Simulation summary

We ran VASP (PBEsol with hybrid band edges) on (Ta, F)-codoped MoS₂ (10^20.7 and 10^17.8 cm⁻³, respectively) grown at 600 °C with anion share 1 under a hydrogen partial pressure of 10^−4 bar and post-annealed at 600 °C (remark: hydrogen from H2 or its compound with the anion, whichever gives it the lower chemical potential) and found that its decimal logarithm of the hole number density per cubic centimetre is 20.70, its acceptor transition level relative to the VBM is 0.190 eV and its dopant supersaturation is 0.577 eV. When NdRe₄Si₂ (space group #65) is calculated with PBEsol, the average volume per atom is 16.7 Å³ per atom.